DFT results

optB86b-vdW predicts that BI3 (P63/m) (at 6 GPa) has a reciprocal of the direction-averaged inverse hole effective mass of 0.564 m_e.

r2SCAN meta-GGA gives La4SnPbO10 (P2/m) (+3% uniaxial strain along [010]) a reciprocal of the direction-averaged inverse hole effective mass of 1.895 m_e, a strain energy of 8.526 meV atom⁻¹ and a uniaxial normal stress (compression negative) of 6.502 GPa.

GGA-PBEsol gives GaTaO4 (Cmmm) a reciprocal of the direction-averaged inverse hole effective mass of 1.749 m_e, a shear modulus (VRH average) of 100.7 GPa, a VRH-averaged elastic modulus E of 259.9 GPa, a Poisson's ratio from the Hill-averaged bulk and shear moduli of 0.290 and a speed of sound (longitudinal, polycrystalline) of 6.540 km s⁻¹.

r2SCAN meta-GGA predicts that Sr2ScAuO6 (Fm-3m) (at 9 GPa) (remark: doubtful) has a reciprocal of the direction-averaged inverse hole effective mass of 2.153 m_e.

r2SCAN+rVV10 gives CS2 (P42/mnm) (remark: doubtful) a reciprocal of the direction-averaged inverse hole effective mass of 1.183 m_e.

r2SCAN meta-GGA gives Ca4SiGeO8 (Cmmm) (remark: doubtful) a reciprocal of the direction-averaged inverse hole effective mass of 1.317 m_e.

GGA-PBEsol gives Sr8S2TeSe5 (Immm) a reciprocal of the direction-averaged inverse hole effective mass of 0.460 m_e and an enthalpy of mixing ΔH_mix from the Cmmm end members Sr4SSe3 and Sr4STe3 of 4.776 meV atom⁻¹.

PBEsol+U+SOC gives 1T-Lu2CCl2 a reciprocal of the direction-averaged inverse hole effective mass of 0.923 m_e.

HSE06 hybrid DFT predicts that HgPb3S2Te2 (Cm) has a reciprocal of the direction-averaged inverse hole effective mass of 0.746 m_e.

r2SCAN+rVV10 predicts that YLuH2ClI3 (P3m1) (1 + 1 superlattice) has a reciprocal of the direction-averaged inverse hole effective mass of 1.317 m_e.

GGA-PBEsol gives stannite Cu2CdSiTe4 (I-42m) a reciprocal of the direction-averaged inverse hole effective mass of 0.126 m_e.

AM05 gives LiLaSe2 (R-3m) a reciprocal of the direction-averaged inverse hole effective mass of 0.773 m_e, a shear modulus (VRH average) of 23.56 GPa, a VRH-averaged elastic modulus E of 58.91 GPa, a single-crystal elastic constant C11 of 84.09 GPa and a single-crystal elastic constant C12 of 26.04 GPa.